Task: estimate the r²SCAN result for Ca2Sb2O7 (space group Fd-3m, No. 227).
Answer: unit cell volume 1107 Å³ and number of formula units Z 8